Calculated properties

At the r2SCAN+U level, rhombohedral La2CoPtO6 (space group R-3, rhombohedral) shows an E_hull of 11 meV atom⁻¹, a crystal density of 8.32 g/cm^3 and a formation enthalpy with spin-orbit coupling of -2.472 eV atom⁻¹.